We ran DFT (r2SCAN) on YRh3C (yttrium rhodium carbide) (Pm-3m) and found that its unit cell volume (5 atoms) is 72.18 Å³ and its volume per atom is 14.44 Å³.
When LiCaH3 (lithium calcium hydride) (Pnma) is calculated with DFT (r2SCAN), the unit-cell volume (Z = 4) is 206.6 Å³.
We ran DFT (r2SCAN) on KInS (Cmcm) and found that its volume of the conventional unit cell (12 atoms) is 359.5 Å³.
We ran vdW-DF3-opt2 on perovskite YFeO3 and found that its volume of the unit cell (20 atoms) is 223.0 Å³.
We ran DFT-PBEsol on B1 CdS and found that its conventional cell volume (Z = 4) is 158.2 Å³.
When BaRu2Sb2 (barium ruthenium antimonide) (I4/mmm) is calculated with SG4, the volume of the unit cell is 232.0 Å³, the number of atoms in the cell is 10 and the volume per atom is 23.20 Å³.
When RbNF6 (R-3) is calculated with r2SCAN+rVV10, the unit cell volume (hexagonal axes) is 309.6 Å³ and the number of atoms in the cell is 24.
We ran DFT (r2SCAN) on Ca2Mg4TeS5 (C2/m) and found that its cell volume is 499.9 Å³, its number of atoms in the cell is 24 and its volume per atom is 20.83 Å³.